Zn2SnGeN4 (space group Pmn21); r2SCAN+rVV10; total spin moment per formula unit: 0.00 μB
intermetallic LaRe4Al8 (space group No. 139); GGA-PBE; total spin moment per formula unit: 0.00 μB
rubidium thorium fluoride (RbThF5) (space group No. 63); r2SCAN meta-GGA; total spin moment per formula unit: 0.00 μB
intermetallic Fe13Ni3 (space group No. 123); GGA-PBEsol (remark: another spin order may be lower); total spin moment per formula unit: 33.96 μB
thallium iron chloride (TlFeCl4) (space group No. 40); GGA-PBE; total spin moment per formula unit: 0.00 μB
Na4AgTeO6 (space group No. 15); r2SCAN meta-GGA; total spin moment per formula unit: 1.00 μB
intermetallic Pd3PtZn4 (space group No. 139); r2SCAN meta-GGA; total spin moment per formula unit: 0.00 μB
Zn(IO3)2·H2O (space group No. 14); r2SCAN0; total spin moment per formula unit: 0.00 μB
Ba2VCl6 (space group P21/c); r2SCAN meta-GGA (remark: the magnetic order is undecided); total spin moment per formula unit: 0.00 μB
intermetallic Fe2Co2Sn (space group No. 166); GGA-PBEsol (remark: another spin order may be lower); total spin moment per formula unit: 7.85 μB
lanthanum rhenium oxide (La2Re2O7) (space group No. 36); HSE06 hybrid DFT; total spin moment per formula unit: 0.00 μB
barium zinc chloride (BaZnCl4) (space group No. 88); r2SCAN+rVV10; total spin moment per formula unit: 0.00 μB
magnesium beryllium gallium telluride (Mg5Be11Ga2Te18) (space group No. 1); HSEsol; total spin moment per formula unit: 0.00 μB
Ni3IrCo4 (space group C222); DFT-LDA (remark: another spin order may be lower); total spin moment per formula unit: 8.37 μB
Li4Sn (space group Imma); r2SCAN meta-GGA; total spin moment per formula unit: 0.35 μB
intermetallic ScIrCo (space group No. 62); GGA-PBE (remark: another spin order may be lower); total spin moment per formula unit: 1.57 μB